DFT results

## ZnScGaO4 in R3m
HSE results
net magnetic moment: 0.00 μB per formula unit

## LaYCo2Ge4 in Immm
GGA-PBE results
total magnetic moment: 0.00 μB per formula unit

## Cs2TlNbSe4 in I-42m
r²SCAN+rVV10 results
net magnetic moment: 0.00 μB/formula unit

## MgNiZn2Ge in P4/nmm
GGA-PBEsol results
total spin moment per formula unit: 0.00 μB

## RuFe2 in Fmmm
revTPSS results
remark: another spin order may be lower
total magnetic moment per formula unit: 5.84 μB

## V6FeSi in Pm-3
r²SCAN results
magnetic moment: 0.00 μB/formula unit

## Sn3WSe5 in Pc
HSE06+D3 results
magnetic moment: 0.00 μB/formula unit

## CsIn2NpI6 in R3
r²SCAN+rVV10 results
net moment per formula unit: 4.0 μB

## CsCl-type DyMg
r²SCAN results
remark: 4f moments left out
magnetic moment: 0.00 μB/formula unit

## Ti2Os in P-3m1
r²SCAN results
magnetic moment: 1.26 μB per formula unit

## LiMnBi in P4/nmm
LDA results
remark: not the ground state
magnetic moment: 4.02 μB/formula unit

## RbCuCoF7 in P-1
r²SCAN+U results
magnetic moment: 2.0 μB/formula unit